Calculated properties

| compound | space group | case | functional | distance from Ge to its farthest first-shell neighbor [angstrom] | volume change [%] |
|---|---|---|---|---|---|
| GeH3Cl | Cmc21 | at 2 GPa | HSE06+D3 | 1.509 | -16.90 |